{"formula": "Co3Ru(11-20)", "sg": "P-6m2, hexagonal", "case": "5.1 Å slab", "xc": "GGA-PBEsol", "surface energy σ [J/m^2]": 3.06}
{"formula": "Ga6Pt7Ca4(111)", "sg": "Im-3m, cubic", "xc": "r2SCAN meta-GGA", "surface energy σ [J/m^2]": 1.12}
{"formula": "hexagonal tantalum diboride(10-11)", "xc": "r2SCAN meta-GGA", "surface energy σ [J/m^2]": 1.51}
{"formula": "Ca2GaAl3O8", "sg": "Pm", "case": "(101) surface", "xc": "r2SCAN meta-GGA", "surface energy σ [J/m^2]": 1.19}
{"formula": "Mn3Y2Si(10-17)", "sg": "R-3m, rhombohedral", "xc": "r2SCAN meta-GGA", "surface energy σ [J/m^2]": 1.28}
{"formula": "CuBe3AlO5", "sg": "P63mc", "case": "(11-20) surface", "xc": "r²SCAN+U", "surface energy σ [J/m^2]": 1.51}
{"formula": "AlSb", "sg": "Pm-3n", "case": "(221) surface", "xc": "r²SCAN+rVV10", "surface energy σ [J/m^2]": 0.43}
{"formula": "InSI", "sg": "P21/c", "case": "(100) surface", "xc": "r2SCAN meta-GGA", "surface energy σ [J/m^2]": 0.03}
{"formula": "MoBeN2(10-11)", "sg": "P63mc, hexagonal", "xc": "r2SCAN meta-GGA", "remark": "may be polar", "surface energy σ [J/m^2]": 2.64}
{"formula": "MoTi7N8(110)", "sg": "Fm-3m, cubic", "case": "outermost layer a half layer of Ti4N4, subsurface Ti3MoN4", "xc": "r2SCAN meta-GGA", "surface energy σ [J/m^2]": 2.71}
{"formula": "Cu3GeS4(230)", "sg": "Pmn21, orthorhombic", "xc": "r²SCAN+rVV10", "surface energy σ [J/m^2]": 0.63}
{"formula": "Ni2TaGa", "sg": "Fm-3m", "case": "(100) surface, ending in half a plane of Ni over TaGa", "xc": "r2SCAN meta-GGA", "surface energy σ [J/m^2]": 2.67}
{"formula": "SnIn4Co2Zr4(001)", "sg": "P2/m, monoclinic", "case": "outermost layer a half layer of Sn, subsurface ZrIn", "xc": "r2SCAN meta-GGA", "surface energy σ [J/m^2]": 1.21}
{"formula": "Y3AgZn2", "sg": "P4/mmm", "case": "(101) surface, 10.1 Å film", "xc": "r²SCAN+D3(BJ)-ATM", "surface energy σ [J/m^2]": 1.54}
{"formula": "GeVTe3(01-2)", "sg": "P-1, triclinic", "case": "outermost layer Te, subsurface Ge", "xc": "r²SCAN+rVV10", "surface energy σ [J/m^2]": 0.40}
{"formula": "orthorhombic perovskite silver niobium oxide(001)", "sg": "Pbcm, orthorhombic", "xc": "r2SCAN meta-GGA", "surface energy σ [J/m^2]": 0.88}